Calculated properties

With r²SCAN, we obtain for InOs2Th2 (space group P4/mbm) a cell volume V of 232.9 Å³, a number of formula units Z of 2 and a volume per atom of 23.29 Å³.
Calculations on MgTaN2 (space group R-3m) with SG4 yield a volume of the conventional unit cell (hexagonal axes) of 123.0 Å³ and a number of formula units Z of 3.
With r²SCAN, we obtain for Al12NbMg16 (space group I-43m) a conventional cell volume of 1112 Å³, a number of formula units Z of 2 and a volume per atom of 19.18 Å³.
Calculations on ZnY4Si3 (space group Pmm2) with r²SCAN yield a conventional cell volume (Z = 1) of 178.6 Å³.
Calculations on AlV2BO8 (space group I-4) with r²SCAN yield a volume of the conventional unit cell (48 atoms) of 805.0 Å³.
Calculations on HfGe3O8 (space group Immm) with MACE-MPA-0 (machine-learned potential) yield a unit-cell volume (24 atoms) of 251.3 Å³.
With r2SCAN+rVV10, we obtain for Re2WO8 (space group P-3m1) a volume of the unit cell of 165.3 Å³ and a number of atoms in the cell of 11.
Calculations on Co4NbGe3 (space group I4/mmm) with r²SCAN (remark: doubtful: it relaxed to a cell whose proportions differ from the given one's by over 8%) yield a volume of the conventional unit cell (16 atoms) of 203.3 Å³.
Calculations on Zn3Cd4BeO8 (space group Pm) with MACE-MPA-0+D3(BJ) (machine-learned potential) yield a volume of the unit cell of 212.8 Å³ and a number of formula units Z of 1.
Calculations on Ag5Ti (space group P4/mmm) with SevenNet-0 (machine-learned potential) yield a cell volume of 106.9 Å³, a number of atoms in the cell of 6 and a volume per atom of 17.81 Å³.
Calculations on Cd5Zn3Cs2P2As4 (space group Fmm2) with r²SCAN yield a unit cell volume of 1648 Å³, a number of atoms in the cell of 64 and a volume per atom of 25.75 Å³.
Calculations on Ga9Pd2La3 (space group Immm) with r²SCAN yield a unit-cell volume of 552.4 Å³ and a number of formula units Z of 2.
With HSE06, we obtain for Zn2SrO3 (space group Cmc21) a conventional cell volume of 342.7 Å³ and a number of formula units Z of 4.
Calculations on Cs4BeSb2 (space group R-3m) with r2SCAN+rVV10 yield a unit cell volume (hexagonal axes) of 1032 Å³, a number of formula units Z of 3 and a volume per atom of 49.13 Å³.
Calculations on Al2CoMn (space group P4/mmm) with r²SCAN yield a unit-cell volume (Z = 1) of 49.48 Å³ and a volume per atom of 12.37 Å³.
With LDA, we obtain for SnY6GeC2 (space group Fm-3m) a conventional cell volume of 857.2 Å³, a number of formula units Z of 4 and a volume per atom of 21.43 Å³.